r2SCAN+D3(BJ)-ATM predicts that CdSnZnZr in Pmmm has a unit cell volume of 78.30 Å³ and a number of formula units Z of 1.
DFT-r2SCAN predicts that Na6S8SiW in I-4 has a unit cell volume (64 atoms) of 1437 Å³.
DFT-HSE06 gives La5O12Sc3 in P-1 a unit cell volume of 286.0 Å³ and a number of atoms in the cell of 20.
r2SCAN+rVV10 gives K2NiTe2 in Immm a unit cell volume (Z = 2) of 305.2 Å³ and a volume per atom of 30.52 Å³.
DFT-PBEsol gives Br3Cl3Na2Te in R3m (remark: doubtful) a unit cell volume (hexagonal axes) of 840.7 Å³, a number of atoms in the cell of 27 and a volume per atom of 31.14 Å³.
r2SCAN+rVV10 gives As5Ba8 in C2/m a unit cell volume of 1208 Å³ and a number of atoms in the cell of 26.
DFT-r2SCAN gives CoFe in Imma a unit cell volume (Z = 4) of 91.12 Å³.
DFT-r2SCAN gives AsBa2Cd2F2Sb in P4mm a unit cell volume (8 atoms) of 199.9 Å³.
DFT-r2SCAN predicts that Cd3P3Pr in P63/mmc has a unit cell volume (14 atoms) of 338.1 Å³ and a volume per atom of 24.15 Å³.
DFT-HSE06 gives IrNi2PtSi2 in P4mm a unit cell volume of 73.72 Å³ and a number of atoms in the cell of 6.
r2SCANh predicts that AgCoSeCl in I212121 has a unit cell volume (Z = 4) of 395.5 Å³ and a volume per atom of 24.72 Å³.
DFT-HSE06 predicts that B2LaO6Sm in R-3 has a unit cell volume (hexagonal axes) of 400.5 Å³ and a number of formula units Z of 3.
DFT (LDA) predicts that AlCdCuS3 in Cm has a unit cell volume (12 atoms) of 235.0 Å³.
CHGNet 0.3.0 (machine-learned potential) predicts that CFe2 in Pnnm has a unit cell volume of 57.47 Å³ and a number of formula units Z of 2.
DFT-PBEsol gives TiNb2Ga3 in Cmmm a unit cell volume of 188.0 Å³, a number of atoms in the cell of 12 and a volume per atom of 15.67 Å³.
DFT-HSE06 predicts that MgSe2Zr in P63/mmc has a unit cell volume (Z = 2) of 159.8 Å³.
DFT-PBEsol gives AlAsGaSb in P3m1 a unit cell volume of 102.5 Å³ and a number of formula units Z of 1.
r2SCAN+rVV10 predicts that BiSnCl5 in P21/c has a unit cell volume (28 atoms) of 733.9 Å³.
DFT-PBE gives Li4Mn3Nb3O16Te2 in Cm (remark: not the ground state) a unit cell volume (Z = 2) of 705.2 Å³ and a volume per atom of 12.59 Å³.
DFT-PBEsol gives HgIn2Se2Te2 in P2 a unit cell volume (7 atoms) of 221.1 Å³.
DFT-r2SCAN gives SrAgZn in P-6m2 a unit cell volume (3 atoms) of 77.85 Å³ and a volume per atom of 25.95 Å³.
DFT-r2SCAN gives rock-salt LaS a unit cell volume (Z = 4) of 204.5 Å³.
DFT-r2SCAN predicts that In2B2Al3Sb7 in R3m has a unit cell volume (hexagonal axes) of 1172 Å³, a number of formula units Z of 3 and a volume per atom of 27.91 Å³.
r2SCAN+rVV10 predicts that stannite Ag2CdGeSe4 in I-42m has a unit cell volume of 415.8 Å³ and a number of formula units Z of 2.
DFT-PBE gives In2LaSn in P4/mmm a unit cell volume of 110.7 Å³ and a number of formula units Z of 1.
DFT-PBEsol gives Cs2Se4Si in C2/m a unit cell volume of 971.3 Å³ and a number of atoms in the cell of 28.
DFT-r2SCAN gives CaSnTeO6 in P312 a unit cell volume (Z = 1) of 121.0 Å³ and a volume per atom of 13.44 Å³.
DFT-PBE gives LaY in R-3m a unit cell volume (hexagonal axes) of 207.1 Å³, a number of formula units Z of 3 and a volume per atom of 34.52 Å³.
DFT-r2SCAN predicts that Nb6O13 in C2/m has a unit cell volume (Z = 2) of 519.1 Å³.
DFT-r2SCAN predicts that Nb4TiN5 in I4/mmm has a unit cell volume of 210.2 Å³, a number of atoms in the cell of 20 and a volume per atom of 10.51 Å³.
BLYP+D3(BJ) gives MgTe in Fm-3m a unit cell volume of 202.0 Å³ and a number of formula units Z of 4.
DFT-r2SCAN predicts that AlC2Zr in R-3m has a unit cell volume (hexagonal axes) of 138.1 Å³, a number of formula units Z of 3 and a volume per atom of 11.51 Å³.